Compound, Space group, Case, Theory, Result
Mg4SnSb, P4/mmm, -, DFT (r2SCAN), shear modulus 5.1 GPa; Young's modulus 14.6 GPa; Poisson ratio 0.44; density 3.57 g/cm³; hydrostatic bulk modulus 41.2 GPa; universal anisotropy index 2.9
tetragonal copper manganese arsenide, P4/nmm, (1 1 1) surface plane, DFT (r2SCAN), work function 4.37 eV
LaNiBi2, P4/nmm, -, r2SCAN+rVV10, interband ε2 (3 eV) 11; interband ε2 (5 eV) 9.5
CaTi2SnO6, Pmc21, temperature: 300, Boltzmann equation in r2SCAN, "mean lattice thermal conductivity at 300 K by the Boltzmann equation in r2SCAN 2.65 W/(m K); lattice thermal conductivity in r2SCAN at 300 K in the worst direction 2.38 W/(m K); ratio of the lattice thermal conductivity in r2SCAN at 300 K in the best direction to that in the worst 1.33; mean width of the phonons, as a share of their frequency, in r2SCAN at 300 K 3.9 %; share of the lattice thermal conductivity that is tunnelling between modes at 300 K by the Boltzmann equation in r2SCAN 27.37 %"